- tetragonal SnCd14Te16 in P-42m, #111: r2SCAN+rVV10 E_f -0.48 eV per atom
- orthorhombic TaF3 (tantalum(III) fluoride) in Immm, #71: rev-vdW-DF2 E_f -2.65 eV per atom
- rhombohedral BiRa4P3H4 in R3m, #160: r2SCAN+rVV10 (remark: doubtful: it includes the strain energy of another functional's geometry) E_f -0.72 eV per atom
- LuAgSSe in R-3m: PBEsol E_f -1.18 eV per atom
- orthorhombic Ag4Ba3As4 in Immm, #71: r2SCAN+rVV10 E_f -0.76 eV per atom
- L12 MnNi3 in Pm-3m: RPA@PBEsol (remark: doubtful: it includes the strain energy of another functional's geometry) E_f -0.10 eV per atom
- rhombohedral AlSc2YN4 in R3m, #160: MACE-MPA-0+D3(BJ) (machine-learned potential) E_f -1.78 eV per atom
- rhombohedral MgS2C2O6F6 in R-3, #148: r2SCAN+D3(BJ) E_f -1.81 eV per atom